Computed values

compound, symmetry, functional, result
Ni6SiTe2, I4mm, DFT (r2SCAN), closest Ni–Ni contact distance 2.41 Å; minimum Ni–Si interatomic distance 2.41 Å; minimum Ni–Te interatomic distance 2.49 Å
Ti3NiRu2, P4/mmm, DFT (r2SCAN), logarithmic derivative of the magnetic moment with respect to volume 1.79; inverse volume compressibility 204 GPa
Mg3Sn6As8, P4332, r2SCAN+rVV10, heat of formation -0.23 eV/atom
Hf₃Ni₂Zr₂, C2/m, DFT (r2SCAN), elastic stiffness C46 -1.2 GPa